Computed values

Crystal	Space group	Case	Theory	Remark	Result
CaBi4Si3O13	P63	-	r2SCAN meta-GGA	-	electrons per atom (filled shells, Bi 6s) 1.8; band centre from the valence band top (filled shells, Bi 6s) -8.00 eV; electrons per atom (filled shells, Bi 6p) 1.3; band centre from the valence band top (filled shells, Bi 6p) -3.80 eV; electrons per atom (filled shells, Si 3p) 0.9; band centre from the valence band top (filled shells, Si 3p) -4.34 eV
Ti4MoBi2	I4/mcm	-	r2SCAN meta-GGA	-	sizes of spin moments (with spin-orbit coupling, Ti) 0.62 μB
Ag3Hg2In3Te8	P-4	-	r2SCAN+rVV10	-	elastic constant (C11) 55.0 GPa; elastic constant (C12) 38.9 GPa; elastic constant (C13) 39.2 GPa; elastic constant (C33) 54.3 GPa; elastic constant (C44) 19.4 GPa; elastic constant (C66) 19.4 GPa
CsCoRhF6	#74	-	r2SCAN+U	-	energy above hull 0.0 meV/atom; density 4.75 g/cm³
La3VO5(OH)3	#11	-	r2SCAN+U shifted to the HSE06 gap	-	refractive index at long wavelengths 1.90; electronic permittivity 3.61; refractive index at 589 nm 1.93; birefringence at long wavelengths 0.032; birefringence at 589 nm 0.035; Abbe number 42
Ta2PdS5	#12	-	r2SCAN meta-GGA	-	mean Bader basin volume (Pd) 17.4 Å³; mean Bader basin volume (Ta) 12.2 Å³; mean Bader basin volume (S) 22.4 Å³
La3AsO3	C2/m	-	r2SCAN meta-GGA	-	elastic constant (C44) 32.0 GPa; elastic constant (C55) 37.3 GPa; elastic constant (C66) 19.8 GPa; elastic constant (C15) -7.2 GPa; elastic constant (C25) -1.0 GPa; elastic constant (C35) 3.9 GPa
Y6PdBr10	#2	negative charge carriers (e⁻)	HSE06+SOC	-	Seebeck coefficient at 300 K (doping 1e+18 per cm³) -499 μV/K; Seebeck coefficient at 300 K (doping 1e+19 per cm³) -307 μV/K; Seebeck coefficient at 300 K (doping 1e+20 per cm³) -152 μV/K; Seebeck coefficient at 300 K (doping 1e+21 per cm³) -46 μV/K
LaAg5Al2	#71	-	r2SCAN meta-GGA	-	elastic constant (C11) 98.5 GPa; elastic constant (C12) 65.7 GPa; elastic constant (C13) 68.0 GPa; elastic constant (C22) 142 GPa; elastic constant (C23) 61.7 GPa; elastic constant (C33) 114 GPa
bismuth stannate (Bi2Sn2O7)	#122	-	SCAN	-	density 8.34 g/cm³
CaPt3B	#187	-	r2SCAN meta-GGA	-	elastic constant (C11) 366 GPa; elastic constant (C12) 138 GPa; elastic constant (C13) 87.7 GPa; elastic constant (C33) 286 GPa; elastic constant (C44) 27.3 GPa
Ta2MoB2	#127	-	r2SCAN meta-GGA	-	formation energy -0.8 eV per atom
Ti2WGe2	#127	-	r2SCAN meta-GGA	-	interband ε2 (3 eV) 16; interband ε2 (5 eV) 11
Rb2Tl2CdF6	#12	-	HSE06 hybrid DFT	-	calculated least direct gap 4.81 eV; calculated band gap with spin-orbit coupling 4.69 eV; calculated least direct gap with spin-orbit coupling 4.69 eV
La3CeO6	#148	-	HSE06 hybrid DFT	-	sizes of the largest moments within atomic spheres (Ce) 0.93 μB
MnScSe3	#12	-	HSE06 hybrid DFT	-	calculated band gap 0.3 eV
CuGeAs2	#122	-	r2SCAN meta-GGA	-	calculated band gap 0.0 eV
La2Pd4Sb3P	#115	-	r2SCAN meta-GGA	-	reflectance (450 nm) 46 %; reflectance (550 nm) 47 %; reflectance (633 nm) 47 %; reflectance (650 nm) 46 %
GeAsTe3	#11	-	phonons alone in PBEsol, at 300 K	-	mean free path of electrons at 300 K 3.7 nm
CsCuIn2Br8	#148	-	r2SCAN+rVV10	-	energy above hull 55 meV/atom; cohesive energy 2.89 eV/atom; density 4.66 g/cm³
AlTaO4	F-43m	on the lattice of GaTaO4	r2SCAN+D3(BJ)-ATM	-	lowest optical phonon at the zone centre (negative if imaginary) 136.5 cm⁻¹; mean electronic relative permittivity 2.138; long-wavelength refractive index (mean over directions) 1.462; birefringence (extraordinary less ordinary index) 0.000
PbFePuO6	P-31c	-	r2SCAN+U	-	quadrupole coupling size (O) 2.89 MHz; highest NQR line (O) 0.791 MHz
C10H22Cl4Se2Sn	#15	at 0.5 GPa	r2SCAN+D3(BJ)	doubtful	mean electron effective mass 5.52 electron masses
Sc3Ni2Cu	#123	-	r2SCAN meta-GGA	-	formation energy -0.4 eV per atom